We ran hybrid DFT (HSE06) on VTl$_{3}$F$_{6}$ [R$\bar{3}$m] and found that its computed minimum vertical gap between the valence and conduction bands is 3.61 eV and its computed band-gap energy (incl. SOC) is 3.55 eV. When ordered In$_{0.5}$Al$_{0.5}$P [Cm] is calculated with DFT (r2SCAN), the static dielectric constant ε$_{0}$ is 10.9. When the Ni$_\text{Te}$ defect in O-Te glass (33.3 at.% Te, balance O) (site average) is calculated with hybrid DFT (HSE06) (remark: this method failed its lab check; a learned potential made the glass; the carrier often lies away from the defect), the E(1+/0) - E$_{VBM}$ is 0.68 eV, the E$_{CBM}$ - E(1+/0) is 3.25 eV, the E(0/1-) - E$_{VBM}$ is 2.33 eV, the E$_{CBM}$ - E(0/1-) is 1.60 eV, the E(2-/3-) - E$_{VBM}$ is 3.24 eV and the E$_{CBM}$ - E(2-/3-) is 0.68 eV. When a ZnS(110) (F$\bar{4}$3m)/Si$_{3}$N$_{4}$(10$\bar{1}$0) (P31c) stack is calculated with r²SCAN+rVV10, the work of interfacial separation is 1.54 J m⁻², the shortest interatomic distance across the interface is 2.00 Å and the dipole potential step across the interface is 0.684 eV. We ran r²SCAN with HSE06 band edges on the Ge$_\text{N}$ defect in magnesium germanium nitride [Cm] (2a (0.2, 0, 0.09)) (remark: further charges may be stable) and found that its zero-phonon transition energy for hole capture by the q = -1 defect is 2.01 eV, its relaxation energy for hole capture in charge state -1 is 0.49 eV, its average vibrational quantum for hole capture by a center of charge -1 is 64 meV, its lower limit on the Huang–Rhys factor for hole capture by a center of charge -1 is 7.7, its classical barrier height E$_{b}$ for nonradiative h⁺ capture at q = -1 is 1.18 eV and its PL band maximum ħω_max for radiative capture of a VBM hole in charge state -1 is 1.52 eV. When C$_{6}$H$_{14}$O$_{6}$ [P2$_{1}$] is calculated with r²SCAN+rVV10 shifted to the HSE06 gap, the long-wavelength index of refraction is 1.57, the high-frequency relative permittivity is 2.48, the n at 589 nm is 1.58, the static electronic birefringence is 0.032, the birefringence at 589 nm is 0.033 and the Abbe number (ν$_{d}$) is 80. We ran DFT (r2SCAN) on WYB$_{4}$ [Pbam] and found that its mean ε$_{∞}$ is 29.15. When Zr10NiSnSb4 [I422] is calculated with DFT (r2SCAN), the formation energy per atom is -0.70 eV atom⁻¹. We ran DFT (PBEsol) on the V$_\text{Cu}^{×}$ defect (next to 8 Cu and 4 Rh) in Cu$_{6}$PdRh [P4/mmm] (vs. pure elements, 32 atoms/cell) and found that its ΔE$_{f}$ is 1.66 eV. When La$_{2}$Ca$_{2}$O$_{5}$ [P$\bar{3}$] is calculated with PET-MAD, harmonic, on a structure that the potential relaxed and DFT didn't, the lowest zone-center optical phonon frequency (MLIP, imaginary shown as negative) is 20 cm^-1, the ML-potential frequency of the top Gamma-point phonon excluding the LO shift is 565 cm^-1, the minimum phonon frequency over cell-doubling q-points with a machine-learned interatomic potential (negative values denote imaginary frequencies) is 12 cm^-1, the MLIP minimum phonon frequency ω$_{min}$ (negative if imaginary, otherwise 0) is 0 cm^-1, the upper limit of the phonon spectrum predicted by an ML potential is 568 cm^-1 and the ⟨ω$_{ph}$⟩ (ML potential) is 263 cm^-1. We ran DFT (r2SCAN) on GaMnSe$_{3}$ [Pnma] (absolute temperature 300 K) (remark: metallic, and in good metals electrons carry most of the heat; the lattice part leaves out scattering by electrons, so may be too high) and found that its phonon thermal conductivity (κ$_{ph}$) is 2.2 W m-1 K-1, its isotope-pure lattice thermal conductivity (LTC) is 2.2 W m-1 K-1, its lattice thermal conductivity at a grain size of 100 nm is 1.5 W m-1 K-1, its phonon thermal diffusivity D$_{ph}$ is 1.4 mm²/s, its C$_{V}$ is 1.60 MJ/(m³ K) and its heat-capacity-weighted relative anharmonic linewidth (% of phonon frequency) is 2.7. When AlYGe [P6$_{3}$/mmc] is calculated with Meep, on r²SCAN, the extinction ratio of the wire-grid polariser at a wavelength of 365 nm is 30.5 dB and the TM transmittance of the wire-grid polarizer at 365 nm is 65 %. We ran r²SCAN + spin-orbit coupling on PtBaF [R$\bar{3}$m] (remark: The undoped crystal's own electrons and holes change the coefficient by 10 μV/K or more up to 10¹⁹ per cm³ at 600 K and up to 10²⁰ at 900 K, and the second set's often at heavier doping and lower temperature too. Those values, of which some even have their sign reversed, hang on the gap, and on giving electrons and holes the same relaxation time. r2SCAN usually makes a gap too narrow. HSE06 gives these bands a gap of 0.75 eV) and found that its σ/τ (undoped, 300 K) is 0.00041 ×10¹⁸ per Ω m s, its σ/τ (undoped, 600 K) is 0.11 ×10¹⁸ per Ω m s and its σ/τ (undoped, 900 K) is 0.84 ×10¹⁸ per Ω m s. When W$_{3}$InTe$_{3}$ [P6$_{3}$/m] is calculated with r²SCAN+rVV10, the reflectance at 450 nm is 46 %, the reflectance at 550 nm is 48 %, the reflectance at 633 nm is 47 % and the reflectance at 650 nm is 47 %. When InTi$_{2}$C [R$\bar{3}$m] is calculated with DFT (r2SCAN), the bare plasma frequency ω$_{pl}$ is 3.67 eV, the Fermi velocity v$_{F}$ (rms) is 4.97 ×10⁵ m/s, the ρ·λ is 18.5 ×10⁻¹⁶ Ω m², the lowest Drude plasma frequency is 2.15 eV, the maximum Drude plasma frequency is 4.23 eV and the ρλ product along the best axis is 13.8 ×10⁻¹⁶ Ω m². We ran DFT (r2SCAN) on Ru$_{4}$O$_{3}$F$_{9}$ [P1] and found that its C11 is 103 GPa, its C12 is 28.1 GPa, its C13 is 29.3 GPa, its C22 is 140 GPa, its C23 is 56.6 GPa and its C33 is 80.3 GPa. We ran r²SCAN + spin-orbit coupling on Pt$_{3}$Ni [R$\bar{3}$m] and found that its MAE density is 3.86 MJ/m³, its anisotropy energy E$_{ani}$ is 1.4 meV per magnetic atom, its magnetocrystalline anisotropy field μ₀H_A is 29 T, its magnetic hardness parameter √(K/(μ₀M_s²)) is 6.58, its theoretical maximum energy product is 22 kJ/m³ and its μ₀M_spin is 0.33 T. When an In(101)/La-terminated La$_{2}$SiO$_{5}$(010) stack is calculated with r²SCAN+rVV10 with HSE06 band edges, the n-SBH is 2.18 eV. We ran r²SCAN+rVV10 on 1L-Bi$_{2}$Te$_{3}$/1L-BiTeCl (remark: unreliable, as it has next to no gap) and found that its E$_{b}$ is 10.57 meV/Å² and its vdW gap width is 3.438 Å. When the P$_\text{Se}$ defect in gallium selenide [C2/m] (4i site, fractional coordinates 0.34, 0, 0.32, growth regime where this defect forms most readily) is calculated with r²SCAN+rVV10 with HSE06 band edges, the energy of formation for net charge +1 with the electron chemical potential at the VBM is 1.72 eV, the energy of formation for net charge 0 with the electron chemical potential at the VBM is 1.32 eV and the energy of formation for net charge -1 with the electron chemical potential at the VBM is 1.80 eV. When ordered CdTe$_{0.2}$S$_{0.8}$ [I$\bar{4}$] is calculated with r²SCAN+rVV10, the bulk modulus B is 58 GPa. We ran DFT (r2SCAN) on ordered Ba$_{0.5}$Sr$_{0.5}$Pt$_{2}$Sn [P$\bar{6}$m2] and found that its width of the hyperbolic frequency range is 0.82 eV and its ⟨ε$_{2}$^inter⟩ (800–2500 nm) is 11. We ran DFT (r2SCAN) on ZnCaOSe [P6$_{3}$mc] (remark: signs depend on the cell's orientation) and found that its electronic contribution to the electro-optic coefficient r33 is 1.38 pm/V, its electronic contribution to the electro-optic coefficient r51 is 0.39 pm/V and its electronic contribution to the electro-optic coefficient r13 is 0.32 pm/V. We ran r²SCAN+rVV10 on C$_{13}$H$_{22}$O [P2$_{1}$] and found that its ratio of bulk to shear moduli (K/G) is 2.37, its longitudinal wave velocity is 3.52 km s⁻¹, its shear sound velocity is 1.83 km s⁻¹, its average elastic wave velocity v$_{m}$ is 2.05 km s⁻¹, its Debye temperature is 309 K and its κ$_{ph}$,min is 1.0 W m-1 K-1.